DFT results

| formula | symmetry | theory | result |
|---|---|---|---|
| Fe₄Co₈Ga₃Si | R3̄m | r2SCAN | local magnetic moment on Si -0.04 μ_B |
| BaLaSe2F | P4/nmm | r2SCAN | heat of formation -2.88 eV atom⁻¹ |